Computed values

crystal & symmetry & system & theory & result \\
\hline
Ag2Tl2TeS4 & C2/m & - & r²SCAN & VBM-referenced center of mass of the occupied Te 5s partial DOS -11.44 eV; 5p orbital population per Te atom (occupied states) 3.0; 3p orbital population per S atom (occupied states) 4.7; VBM-referenced center of mass of the occupied S 3p partial DOS -2.56 eV \\
Nb2Al0.25In0.75C & P6_3/mmc & random-alloy phase & r²SCAN & ΔEf -0.54 eV/atom \\
Ag2Ca3 & P4/mbm & - & r²SCAN & imaginary dielectric function ε2 (interband only) at 3 eV 2.4; imaginary dielectric function ε2 (interband only) at 5 eV 2.7 \\
ZnCuLa & P-62m & - & r²SCAN & 3d orbital population per Zn atom (occupied states) 10; band center ε_3d − EF of occupied Zn states -7.20 eV \\
Nb5ZrC4 & C2/m & - & r²SCAN & Vzz at the Zr nucleus -0.71 ×10²¹ V/m²; Zr quadrupolar asymmetry parameter ηQ 0.93; magnitude of CQ(Zr) 3.03 MHz; highest Zr NQR frequency 0.811 MHz \\
MgSnSb2 & I-42d & (101) surface, ending in half a plane of Sb over Mg, Sb and Sn, from the bulk band edges & r2SCAN+rVV10 & surface EA 3.71 eV \\
lutetium orthotantalate (LuTaO4) & I4_1/a & (112) slab, O termination above 2 O, O and Lu2Ta2, from the bulk band edges & r²SCAN & VBM depth below vacuum 7.29 eV \\
Co4TiGe6 & I-42m & - & r²SCAN & absorption cross section per particle volume (C_abs/V) for a small sphere immersed in water, 400 to 700 nm 10 μm²/μm³; absorption cross section per particle volume (C_abs/V) for a small sphere immersed in water, 700 to 1350 nm 4.9 μm²/μm³ \\